First-principles data

At the DFT-HSE06 level, CN2Ti2V in Imm2 shows a cell volume of 110.3 Å³, a number of atoms in the cell of 12 and a volume per atom of 9.191 Å³.
According to SevenNet-l3i5 (machine-learned potential), NbIr in P4/mmm has a cell volume of 32.42 Å³, a number of formula units Z of 1 and a volume per atom of 16.21 Å³.
At the rVV10 level, C5H10F6N2O4Se2 in P21/c shows a cell volume (Z = 4) of 1327 Å³.
According to MACE-MPA-0 (machine-learned potential), Ca2Zn3S3Te2 in R3m has a cell volume (hexagonal axes) of 860.1 Å³ and a number of formula units Z of 3.
According to DFT-r2SCAN, Pt8Al2Ge in C2/m has a cell volume of 339.0 Å³ and a number of atoms in the cell of 22.
At the DFT (LDA) level, N6Nb5Ti in R32 shows a cell volume (hexagonal axes, Z = 3) of 362.5 Å³ and a volume per atom of 10.07 Å³.
At the DFT-PBEsol level, K2NiF4-type O4Sr2V shows a cell volume (Z = 2) of 180.3 Å³ and a volume per atom of 12.88 Å³.
At the DFT-r2SCAN level, Li2O7Ti3 in P21/m shows a cell volume of 260.9 Å³ and a number of formula units Z of 2.
At the PET-OMAD-S+D3(BJ) (machine-learned potential) level, CuInO8W2 in P2 shows a cell volume of 136.1 Å³ and a number of formula units Z of 1.
According to DFT-HSE06, Cd3Hg2SSe3Te in Cm has a cell volume of 592.6 Å³, a number of atoms in the cell of 20 and a volume per atom of 29.63 Å³.
At the EAM (force field) level, AgAlCoTi in P4mm (remark: doubtful: it relaxed to a cell whose proportions differ from the given one's by over 8%) shows a cell volume of 62.95 Å³, a number of formula units Z of 1 and a volume per atom of 15.74 Å³.
At the DFT-r2SCAN level, AgCu7 in C2/m shows a cell volume of 195.2 Å³ and a number of formula units Z of 2.
At the DFT-r2SCAN level, S2SeZn3 in P3m1 shows a cell volume of 246.9 Å³, a number of atoms in the cell of 12 and a volume per atom of 20.58 Å³.
According to SevenNet-0 (machine-learned potential), Ir4MnSc in F-43m (remark: not the ground state) has a cell volume of 401.1 Å³ and a number of atoms in the cell of 24.
According to DFT-r2SCAN, La8Zn in I4/mmm has a cell volume of 608.0 Å³ and a number of atoms in the cell of 18.
According to DFT-r2SCAN, Nb2PdPt6 in C2/m has a cell volume of 281.0 Å³ and a number of atoms in the cell of 18.
At the MS1 level, HfNb2 in Cmmm shows a cell volume of 228.5 Å³, a number of atoms in the cell of 12 and a volume per atom of 19.04 Å³.
At the r²SCAN+U+rVV10 level, FeTiSnO6 in P21 shows a cell volume of 819.4 Å³, a number of atoms in the cell of 72 and a volume per atom of 11.38 Å³.
At the DFT-HSE06 level, Sn4STe3 in C2/m shows a cell volume of 480.3 Å³ and a number of atoms in the cell of 16.
At the PET-MAD-S 1.6 (machine-learned potential) level, scheelite O4ScV shows a cell volume of 251.0 Å³ and a number of formula units Z of 4.
At the r²SCAN+rVV10 level, Pb2SeTe in Pmn21 shows a cell volume of 255.7 Å³, a number of formula units Z of 2 and a volume per atom of 31.96 Å³.
According to DFT-HSE06, NbO2 in Fm-3m has a cell volume of 120.8 Å³ and a number of atoms in the cell of 12.
According to DFT-PBEsol, CaPPd in P-6m2 has a cell volume (Z = 1) of 57.99 Å³ and a volume per atom of 19.33 Å³.
At the DFT-r2SCAN level, BiK4Rb2Sb in Amm2 shows a cell volume (16 atoms) of 748.3 Å³.
At the DFT-PBEsol level, AgAlGa2Y in F222 shows a cell volume (Z = 4) of 370.0 Å³.
At the PET-MAD-S 1.6 (machine-learned potential) level, CdGePbS4 in I-4 shows a cell volume (Z = 2) of 397.0 Å³ and a volume per atom of 28.36 Å³.
At the DFT-r2SCAN level, C7Zr8 in Fm-3m shows a cell volume (60 atoms) of 835.8 Å³.
At the DFT-r2SCAN level, Ga5N3O3 in Pmm2 shows a cell volume (Z = 1) of 136.5 Å³.
According to DFT (LDA), CuLa2Ni in Amm2 has a cell volume (8 atoms) of 175.5 Å³ and a volume per atom of 21.94 Å³.
At the DFT-r2SCAN level, Li2BeF4 in Pbam shows a cell volume of 112.1 Å³, a number of atoms in the cell of 14 and a volume per atom of 8.010 Å³.
According to DFT-PBE, BaH3NO6Sr in P-6 has a cell volume of 152.8 Å³ and a number of atoms in the cell of 12.
According to DFT-r2SCAN, BeZnSe2 in P-4m2 has a cell volume (4 atoms) of 79.55 Å³.